monoclinic CrO(PO4) (Cc, no. 9)
functional: r2SCAN+U
mean atoms-in-molecules (AIM) basin volume for Cr: 7.3 Å³
mean atoms-in-molecules (AIM) basin volume for P: 2.8 Å³
mean atoms-in-molecules (AIM) basin volume for O: 15.6 Å³

monoclinic ZrCuZn3 (P21/m, no. 11)
functional: r2SCAN
mean atoms-in-molecules (AIM) basin volume for Zr: 15.6 Å³
mean atoms-in-molecules (AIM) basin volume for Cu: 14.5 Å³
mean atoms-in-molecules (AIM) basin volume for Zn: 15.2 Å³

monoclinic NaSr3MoO6 (C2/c, no. 15)
functional: r2SCAN+U
mean atoms-in-molecules (AIM) basin volume for Na: 8.0 Å³
mean atoms-in-molecules (AIM) basin volume for Sr: 16.7 Å³
mean atoms-in-molecules (AIM) basin volume for Mo: 9.2 Å³
mean atoms-in-molecules (AIM) basin volume for O: 15.0 Å³

cubic Ba4CuSb3O12 (Im-3m, no. 229)
functional: r2SCAN
mean atoms-in-molecules (AIM) basin volume for Ba: 21.8 Å³
mean atoms-in-molecules (AIM) basin volume for Cu: 10.3 Å³
mean atoms-in-molecules (AIM) basin volume for Sb: 9.3 Å³
mean atoms-in-molecules (AIM) basin volume for O: 13.0 Å³

monoclinic GeAs2O4 (P21/c, no. 14)
functional: r2SCAN
mean atoms-in-molecules (AIM) basin volume for Ge: 18.9 Å³
mean atoms-in-molecules (AIM) basin volume for As: 17.8 Å³
mean atoms-in-molecules (AIM) basin volume for O: 14.4 Å³

PtGa2Al6 (Immm)
functional: r2SCAN
mean atoms-in-molecules (AIM) basin volume for Pt: 41.1 Å³
mean atoms-in-molecules (AIM) basin volume for Ga: 31.0 Å³
mean atoms-in-molecules (AIM) basin volume for Al: 9.6 Å³

tetragonal LaZn2In2 (I4/mmm, no. 139)
functional: r2SCAN
mean atoms-in-molecules (AIM) basin volume for La: 24.6 Å³
mean atoms-in-molecules (AIM) basin volume for Zn: 19.4 Å³
mean atoms-in-molecules (AIM) basin volume for In: 24.6 Å³

monoclinic SrCaPd (P21/c, no. 14)
functional: r2SCAN
mean atoms-in-molecules (AIM) basin volume for Sr: 24.7 Å³
mean atoms-in-molecules (AIM) basin volume for Ca: 22.8 Å³
mean atoms-in-molecules (AIM) basin volume for Pd: 47.8 Å³